First-principles data

| formula | space group | system | theory | remark | result |
|---|---|---|---|---|---|
| Al7BN8 | Cm | point defect C(i) | r2SCAN with HSE06 band edges | - | unpaired-spin count for q = +4 0.00; unpaired-spin count for q = +2 0.00; unpaired-spin count for q = +1 1; unpaired-spin count for q = 0 0.00; unpaired-spin count for q = -1 1; unpaired-spin count for q = -2 0.00 |
| lakargiite (CaZrO3) | - | point defect Ca(Zr) | r2SCAN with HSE06 band edges | further charges may be stable | unpaired-spin count for q = +2 0.00; unpaired-spin count for q = -1 1; unpaired-spin count for q = -2 0.00 |
| La2O2Te | I4/mmm | O on Te's site | r2SCAN with HSE06 band edges | - | unpaired-spin count for q = +2 0.00; unpaired-spin count for q = 0 0.00; unpaired-spin count for q = -1 1 |
| K3Cd2SbO6 | C2/m | point defect V(K), 4g site at (0, 0.32, 0) | r2SCAN with HSE06 band edges | further charges may be stable | unpaired-spin count for q = 0 1; unpaired-spin count for q = -1 0.00 |
| wurtzite-stannite Cu2ZnGeS4 | - | point defect Ge(Zn) | r2SCAN with HSE06 band edges | further charges may be stable | unpaired-spin count for q = +2 0.00; unpaired-spin count for q = +1 1; unpaired-spin count for q = 0 0.00 |
| CaC2O4 | Pmna | point defect Cl(O), 4h site at (0, 0.47, 0.18) | r2SCAN with HSE06 band edges | - | unpaired-spin count for q = +1 0.00; unpaired-spin count for q = 0 1 |
| Y3ScO6 | R-3 | point defect Sc(Y) | r2SCAN with HSE06 band edges | further charges may be stable | unpaired-spin count for q = +2 0.00; unpaired-spin count for q = +1 1; unpaired-spin count for q = 0 0.00; unpaired-spin count for q = -1 1 |
| spinel MgSc2Se4 | Fd-3m | Zr on Sc's site | r2SCAN with HSE06 band edges | - | unpaired-spin count for q = +1 0.00; unpaired-spin count for q = 0 1 |
| B-Ta2O5 | C2/c | Ga on Ta's site | r2SCAN with HSE06 band edges | further charges may be stable | unpaired-spin count for q = 0 0.00; unpaired-spin count for q = -1 1; unpaired-spin count for q = -2 0.00 |
| pre-perovskite PbTiO3 | - | point defect F(O), 8h site at (0.26, 0.55, 0) | r2SCAN with HSE06 band edges | further charges may be stable | unpaired-spin count for q = +1 0.00; unpaired-spin count for q = 0 1 |
| AlTaO4 | Pbcn | point defect Cl(O), on the 8d position, fractional coordinates 0.23, 0.19, 0.08 | r2SCAN with HSE06 band edges | further charges may be stable | unpaired-spin count for q = +1 0.00; unpaired-spin count for q = 0 1 |
| Ag3Cu3P2S8 | P1 | point defect Mn(Cu), 1a site at (0.49, 0.86, 0.75) | r2SCAN with HSE06 band edges | - | unpaired-spin count for q = +1 5; unpaired-spin count for q = 0 4; unpaired-spin count for q = -2 4 |
| MgAl2Se4 | R-3m | point defect Mg(Al) | r2SCAN+rVV10 with HSE06 band edges | further charges may be stable | unpaired-spin count for q = 0 1; unpaired-spin count for q = -1 0.00 |
| Mg2SnS4 | Pnma | Sn vacancy | r2SCAN with HSE06 band edges | further charges may be stable | unpaired-spin count for q = +2 0.00; unpaired-spin count for q = 0 0.00; unpaired-spin count for q = -2 0.00; unpaired-spin count for q = -3 1; unpaired-spin count for q = -4 0.00 |